DFT results

formula, symmetry, functional, result
Zn2InSbO6, R3, r2SCAN, Zn root mean square displacement (1D RMSD) at 0 K 0.043 Å; In root mean square displacement (1D RMSD) at 0 K 0.032 Å; Sb root mean square displacement (1D RMSD) at 0 K 0.029 Å; O root mean square displacement (1D RMSD) at 0 K 0.055 Å
Ba5(AsO4)3Cl, P63/m, r2SCAN, Ba root mean square displacement (1D RMSD) at 0 K 0.038 Å; As root mean square displacement (1D RMSD) at 0 K 0.038 Å; O root mean square displacement (1D RMSD) at 0 K 0.067 Å; Cl root mean square displacement (1D RMSD) at 0 K 0.060 Å
Cu2MgSnTe4, P-42m, r2SCAN+rVV10, Cu root mean square displacement (1D RMSD) at 0 K 0.054 Å; Mg root mean square displacement (1D RMSD) at 0 K 0.062 Å; Sn root mean square displacement (1D RMSD) at 0 K 0.041 Å; Te root mean square displacement (1D RMSD) at 0 K 0.041 Å
intermetallic BaMn2Sn2, No. 139, r2SCAN, Ba root mean square displacement (1D RMSD) at 0 K 0.040 Å; Mn root mean square displacement (1D RMSD) at 0 K 0.050 Å; Sn root mean square displacement (1D RMSD) at 0 K 0.040 Å
francisite-type BiCu3O2(SeO3)2I, -, r2SCAN+rVV10, Bi root mean square displacement (1D RMSD) at 0 K 0.032 Å; Cu root mean square displacement (1D RMSD) at 0 K 0.045 Å; Se root mean square displacement (1D RMSD) at 0 K 0.039 Å; I root mean square displacement (1D RMSD) at 0 K 0.044 Å; O root mean square displacement (1D RMSD) at 0 K 0.062 Å
silver scandium fluoride (Ag7ScF12), No. 148, r2SCAN, Ag root mean square displacement (1D RMSD) at 0 K 0.048 Å; Sc root mean square displacement (1D RMSD) at 0 K 0.047 Å; F root mean square displacement (1D RMSD) at 0 K 0.079 Å
CuV(PO4)2, No. 11, r2SCAN, Cu root mean square displacement (1D RMSD) at 0 K 0.045 Å; V root mean square displacement (1D RMSD) at 0 K 0.038 Å; P root mean square displacement (1D RMSD) at 0 K 0.040 Å; O root mean square displacement (1D RMSD) at 0 K 0.056 Å
Ni2NbBO6, No. 62, r2SCAN+U, Ni root mean square displacement (1D RMSD) at 0 K 0.038 Å; Nb root mean square displacement (1D RMSD) at 0 K 0.031 Å; B root mean square displacement (1D RMSD) at 0 K 0.050 Å; O root mean square displacement (1D RMSD) at 0 K 0.052 Å
barium phosphide (BaP15), No. 2, r2SCAN+rVV10, Ba root mean square displacement (1D RMSD) at 0 K 0.043 Å; P root mean square displacement (1D RMSD) at 0 K 0.055 Å
β-gallium monoselenide, -, r2SCAN+rVV10, Ga root mean square displacement (1D RMSD) at 0 K 0.045 Å; Se root mean square displacement (1D RMSD) at 0 K 0.043 Å
scandium selenide (ScSe3), No. 63, r2SCAN+rVV10, Sc root mean square displacement (1D RMSD) at 0 K 0.048 Å; Se root mean square displacement (1D RMSD) at 0 K 0.043 Å
intermetallic ThCu2, No. 191, r2SCAN, Th root mean square displacement (1D RMSD) at 0 K 0.033 Å; Cu root mean square displacement (1D RMSD) at 0 K 0.047 Å